Sn4TeSe2S (space group No. 10); HSE06 with spin–orbit coupling; undoped Seebeck coefficient with scattering by density of states (300 K): 38 μV/K; undoped Seebeck coefficient with scattering by density of states (600 K): 21 μV/K; undoped Seebeck coefficient with scattering by density of states (900 K): 11 μV/K